First-principles data

formula & symmetry & system & theory & remark & result \\
\hline
orthorhombic AgAl$_{3}$ & Cmmm & - & r²SCAN & doubtful & mean Fermi velocity 10.92 10⁵ m/s \\
tetragonal AgIr$_{2}$Ni & P4/mmm & - & DFT-LDA & doubtful & mean Fermi velocity 3.085 10⁵ m/s \\
tetragonal AuGa & P4/nmm & - & SCAN & doubtful & mean Fermi velocity 9.073 10⁵ m/s \\
γ-CuTi-type AgTi & - & - & r²SCAN & doubtful & mean Fermi velocity 2.861 10⁵ m/s \\
L11 CuPt & - & +3% biaxial strain in the (0001) plane, other dimensions held & r²SCAN & - & mean Fermi velocity 7.103 10⁵ m/s; Drude plasma energy (mean over directions) 6.663 eV; Drude plasma energy (in the basal plane) 7.484 eV; Drude plasma energy (along c) 4.603 eV; resistivity times mean free path, ρλ (mean over directions) 8.857 10⁻¹⁶ Ω m²; resistivity times mean free path, ρλ (in the basal plane) 7.017 10⁻¹⁶ Ω m² \\
AuCu3-type MgPd$_{3}$ & - & - & DFT-LDA & doubtful & mean Fermi velocity 3.652 10⁵ m/s \\
hexagonal NiAl$_{3}$ (nickel trialuminide) & P$\bar{6}$m2 & - & revPBE & doubtful & mean Fermi velocity 5.971 10⁵ m/s \\
NaCl-type lanthanum monoantimonide & - & -1% biaxial strain in the (001) plane & PBE+D3 & - & mean Fermi velocity 5.040 10⁵ m/s; Drude plasma energy (mean over directions) 1.657 eV; Drude plasma energy (in the basal plane) 1.652 eV; Drude plasma energy (along c) 1.669 eV; resistivity times mean free path, ρλ (mean over directions) 94.59 10⁻¹⁶ Ω m²; resistivity times mean free path, ρλ (in the basal plane) 94.99 10⁻¹⁶ Ω m² \\